Simulation summary

| Crystal | Symmetry | Method | Remark | Result |
|---|---|---|---|---|
| gadolinium silver oxide (Gd3AgO6) | P-1, no. 2 | r2SCAN shifted to the HSE06 gap | - | calculated absorption onset relative to the band gap 0.29 eV; direct absorption onset at α = 10 μm⁻¹ 2.93 eV; 589 nm absorption coefficient due to k-conserving transitions 0.00 per μm; photovoltaic efficiency limit of a 0.5 μm film from direct optical transitions 9.2 % |
| zinc indium aluminum selenide (Zn3InAlSe6) | R3, no. 146 | r2SCAN+rVV10 shifted to the HSE06 gap | - | calculated absorption onset relative to the band gap 0.13 eV; direct absorption onset at α = 10 μm⁻¹ 3.67 eV; 589 nm absorption coefficient due to k-conserving transitions 0.00 per μm; photovoltaic efficiency limit of a 0.5 μm film from direct optical transitions 13.1 % |
| CuS2Cl | P2_1/c, no. 14 | r2SCAN+rVV10 shifted to the HSE06 gap | - | calculated absorption onset relative to the band gap 0.04 eV; direct absorption onset at α = 10 μm⁻¹ 2.10 eV; photovoltaic efficiency limit of a 0.5 μm film from direct optical transitions 24.3 % |
| ordered W0.5Mo0.5Se1.5S0.5 | P-6m2, no. 187 | r2SCAN shifted to the HSE06 gap+SOC | - | calculated absorption onset relative to the band gap 0.79 eV; direct absorption onset at α = 10 μm⁻¹ 2.10 eV; 589 nm absorption coefficient due to k-conserving transitions 10 per μm; photovoltaic efficiency limit of a 0.5 μm film from direct optical transitions 12.9 % |
| Th2N2Po | I4/mmm, no. 139 | r2SCAN shifted to the HSE06 gap | - | calculated absorption onset relative to the band gap 0.15 eV; direct absorption onset at α = 10 μm⁻¹ 2.53 eV; 589 nm absorption coefficient due to k-conserving transitions 0.89 per μm; photovoltaic efficiency limit of a 0.5 μm film from direct optical transitions 18.6 % |
| KBrCl | C2/m, no. 12 | r2SCAN+rVV10 shifted to the HSE06 gap | - | calculated absorption onset relative to the band gap 0.14 eV; direct absorption onset at α = 10 μm⁻¹ 3.80 eV; 589 nm absorption coefficient due to k-conserving transitions 0.00 per μm |
| palladium chromium oxide (PdCrO4) | C2/c, no. 15 | r2SCAN shifted to the HSE06 gap | - | calculated absorption onset relative to the band gap 0.06 eV; direct absorption onset at α = 10 μm⁻¹ 2.57 eV; 589 nm absorption coefficient due to k-conserving transitions 0.00 per μm; photovoltaic efficiency limit of a 0.5 μm film from direct optical transitions 12.0 % |
| PbHgIn2I4 | C2/m | r2SCAN+rVV10 shifted to the HSE06 gap | - | calculated absorption onset relative to the band gap 0.51 eV; direct absorption onset at α = 10 μm⁻¹ 2.40 eV; 589 nm absorption coefficient due to k-conserving transitions 1.9 per μm; photovoltaic efficiency limit of a 0.5 μm film from direct optical transitions 16.3 % |
| rubidium magnesium plutonium selenide (RbMgPuSe3) | Cmcm, no. 63 | r2SCAN+rVV10 shifted to the HSE06 gap | - | calculated absorption onset relative to the band gap 0.16 eV; direct absorption onset at α = 10 μm⁻¹ 3.99 eV; 589 nm absorption coefficient due to k-conserving transitions 0.00 per μm; photovoltaic efficiency limit of a 0.5 μm film from direct optical transitions 3.6 % |
| AuAsS | Pca21 | r2SCAN+rVV10 shifted to the HSE06 gap | - | calculated absorption onset relative to the band gap 0.35 eV; direct absorption onset at α = 10 μm⁻¹ 1.67 eV; 589 nm absorption coefficient due to k-conserving transitions 40 per μm; photovoltaic efficiency limit of a 0.5 μm film from direct optical transitions 20.3 % |
| lithium yttrium zirconium fluoride (Li2YZrF8) | I-4, no. 82 | r2SCAN shifted to the HSE06 gap | - | calculated absorption onset relative to the band gap 0.06 eV; direct absorption onset at α = 10 μm⁻¹ 10.09 eV; 589 nm absorption coefficient due to k-conserving transitions 0.00 per μm; photovoltaic efficiency limit of a 0.5 μm film from direct optical transitions 1.8 % |
| GdTi2O5 | Pbam | r2SCAN+U shifted to the HSE06 gap | - | calculated absorption onset relative to the band gap 0.27 eV; direct absorption onset at α = 10 μm⁻¹ 2.17 eV; 589 nm absorption coefficient due to k-conserving transitions 9.6 per μm; photovoltaic efficiency limit of a 0.5 μm film from direct optical transitions 22.0 % |
| NaPb2AcSe4 | I4/mmm | r2SCAN+rVV10 shifted to the HSE06 gap | - | calculated absorption onset relative to the band gap 0.18 eV; direct absorption onset at α = 10 μm⁻¹ 2.10 eV; 589 nm absorption coefficient due to k-conserving transitions 10 per μm; photovoltaic efficiency limit of a 0.5 μm film from direct optical transitions 28.2 % |
| Sn4GeSe5 | I4 | r2SCAN+rVV10 shifted to the HSE06 gap | - | calculated absorption onset relative to the band gap 0.01 eV; direct absorption onset at α = 10 μm⁻¹ 0.60 eV; 589 nm absorption coefficient due to k-conserving transitions 80 per μm; photovoltaic efficiency limit of a 0.5 μm film from direct optical transitions 15.9 % |
| lithium cerium sulfide (Li8CeS6) | R-3, no. 148 | r2SCAN shifted to the HSE06 gap | - | calculated absorption onset relative to the band gap 0.28 eV; direct absorption onset at α = 10 μm⁻¹ 2.97 eV; 589 nm absorption coefficient due to k-conserving transitions 0.00 per μm; photovoltaic efficiency limit of a 0.5 μm film from direct optical transitions 6.5 % |
| Tb2TeSe2 | Immm | r2SCAN+rVV10 shifted to the HSE06 gap | 4f levels left out | calculated absorption onset relative to the band gap 0.46 eV; direct absorption onset at α = 10 μm⁻¹ 2.74 eV; 589 nm absorption coefficient due to k-conserving transitions 0.00 per μm; photovoltaic efficiency limit of a 0.5 μm film from direct optical transitions 9.5 % |
| BaP4Te2 | Pnma, no. 62 | r2SCAN+rVV10 shifted to the HSE06 gap | - | calculated absorption onset relative to the band gap 0.27 eV; direct absorption onset at α = 10 μm⁻¹ 2.20 eV; 589 nm absorption coefficient due to k-conserving transitions 3.7 per μm; photovoltaic efficiency limit of a 0.5 μm film from direct optical transitions 20.7 % |
| ordered SrTe0.75Se0.25 | P2/c, no. 13 | r2SCAN+rVV10 shifted to the HSE06 gap | - | calculated absorption onset relative to the band gap 0.71 eV; direct absorption onset at α = 10 μm⁻¹ 3.35 eV; 589 nm absorption coefficient due to k-conserving transitions 0.00 per μm; photovoltaic efficiency limit of a 0.5 μm film from direct optical transitions 2.3 % |
| barium gallium titanium telluride (Ba2GaTiTe5) | Cmc2_1, no. 36 | r2SCAN+rVV10 shifted to the HSE06 gap | - | calculated absorption onset relative to the band gap 0.06 eV; direct absorption onset at α = 10 μm⁻¹ 1.91 eV; 589 nm absorption coefficient due to k-conserving transitions 13 per μm; photovoltaic efficiency limit of a 0.5 μm film from direct optical transitions 30.7 % |
| magnesium gallium aluminum telluride (MgGaAlTe4) | I-4, no. 82 | r2SCAN+rVV10 shifted to the HSE06 gap | - | calculated absorption onset relative to the band gap 0.56 eV; direct absorption onset at α = 10 μm⁻¹ 2.93 eV; 589 nm absorption coefficient due to k-conserving transitions 0.00 per μm; photovoltaic efficiency limit of a 0.5 μm film from direct optical transitions 5.4 % |
| thallium bismuth scandium sulfide (Tl2BiScS4) | P2/m, no. 10 | r2SCAN shifted to the HSE06 gap+SOC | - | calculated absorption onset relative to the band gap 0.62 eV; direct absorption onset at α = 10 μm⁻¹ 1.97 eV; 589 nm absorption coefficient due to k-conserving transitions 12 per μm; photovoltaic efficiency limit of a 0.5 μm film from direct optical transitions 13.4 % |
| Dy2CBrCl | P3m1, no. 156 | r2SCAN+rVV10 shifted to the HSE06 gap | 4f levels left out | calculated absorption onset relative to the band gap 0.06 eV; direct absorption onset at α = 10 μm⁻¹ 1.59 eV; 589 nm absorption coefficient due to k-conserving transitions 19 per μm; photovoltaic efficiency limit of a 0.5 μm film from direct optical transitions 30.1 % |
| C22H10Br2F4 | P-1, no. 2 | r2SCAN+rVV10 shifted to the HSE06 gap | - | calculated absorption onset relative to the band gap 0.00 eV; direct absorption onset at α = 10 μm⁻¹ 3.20 eV; 589 nm absorption coefficient due to k-conserving transitions 0.00 per μm; photovoltaic efficiency limit of a 0.5 μm film from direct optical transitions 2.4 % |
| C10H12I4N2Pb | P21/c | r2SCAN shifted to the HSE06 gap+SOC | - | calculated absorption onset relative to the band gap 0.00 eV; direct absorption onset at α = 10 μm⁻¹ 2.75 eV; 589 nm absorption coefficient due to k-conserving transitions 1.5 per μm; photovoltaic efficiency limit of a 0.5 μm film from direct optical transitions 24.2 % |